A neutral Al interstitial in Sr₄MoAlO₈ in Cmmm (28-atom cell, from the pure elements) was studied in LDA (remark: doubtful: it includes the strain energy of another functional's geometry), where its formation energy equals 1.92 eV.

Neutral Cu in an interstitial position in Cd₆SSe₂Te₃ in Pmm2 (24-atom cell, from the pure elements) was studied in PBEsol, where its formation energy equals 1.69 eV.

A neutral Se vacancy in Ba₄In₂Te₂Se₅ in P4/mbm (Se-rich) was studied in r2SCAN, where its formation energy equals 2.40 eV.

A neutral Hf vacancy (site 1 of 2) in Hf₂TiGeO₈ in Pmmm (36-atom cell, from the pure elements) was studied in MACE-MPA-0 (machine-learned potential), where its formation energy equals 14.99 eV.

A neutral Li interstitial in Cd5ZnS5Se in Cm (36-atom cell, from the pure elements) was studied in PBEsol (remark: doubtful), where its formation energy equals 0.07 eV.

A neutral S-on-Pb antisite (site 1 of 6) in Pb₆SnS₃Se₄ in P1 (28-atom cell, from the pure elements) was studied in LDA (remark: doubtful: it includes the strain energy of another functional's geometry), where its formation energy equals 2.18 eV.

Within r2SCAN, a neutral As vacancy in NbAs in P6̄m2 (As-rich) is found to have a formation energy of 4.14 eV.

A neutral Al vacancy in Ga₂Al₄O₉ in P3̄c1 (site 4d at 1/3 2/3 0.31, Al-rich) was studied in r2SCAN, where its formation energy equals 12.93 eV.

A neutral Mn interstitial in VMn₂Se₃ in Pm (24-atom cell, from the pure elements) was studied in SevenNet-l3i5 (machine-learned potential) (remark: doubtful: it includes the strain energy of another functional's geometry), where its formation energy equals 0.40 eV.

Within PBEsol, a neutral Ra vacancy in RaPdO₃ in P6₃mc (30-atom cell, from the pure elements) is found to have a formation energy of 7.95 eV.

Within r2SCAN, a neutral Ru vacancy in RuB in P-6m2 (Ru-rich) is found to have a formation energy of 3.86 eV.

Within r2SCAN, a neutral Ta vacancy in TaRh₂ in P6₃/mmc (36-atom cell, Rh-rich) is found to have a formation energy of -1.16 eV.